Simulation summary

With PET-OMAD-S (machine-learned potential), we obtain for Au₃AgIn₃Sb₂ (space group C222, #21) a unit cell volume (Z = 4) of 841.5 Å³.
Calculations on LaAuSO₂ (space group P2₁, #4) with DFT-PBEsol yield a unit cell volume (10 atoms) of 198.8 Å³.
Calculations on MoTeO₆ (space group P321, #150) with r²SCAN+U yield a unit cell volume of 335.8 Å³ and a number of formula units Z of 3.
Calculations on Ni2Ru3 (space group Immm) with SevenNet-l3i5 (machine-learned potential) yield a unit cell volume (10 atoms) of 127.9 Å³ and a volume per atom of 12.79 Å³.
Calculations on Zr₃AlSe (space group Cmcm, #63) with DFT (r2SCAN) yield a unit cell volume (Z = 4) of 430.3 Å³.
Calculations on TaAs₂ (space group C2/m, #12) with DFT-PBE yield a unit cell volume (Z = 4) of 220.0 Å³.
With MACE-MPA-0 (machine-learned potential), we obtain for CuMgP2O7 (space group C2/c) a unit cell volume of 494.8 Å³, a number of atoms in the cell of 44 and a volume per atom of 11.25 Å³.
Calculations on MgMo₂S₄ (space group Fd3̄m, #227) with hybrid DFT (HSE06) yield a unit cell volume of 1055 Å³ and a number of atoms in the cell of 56.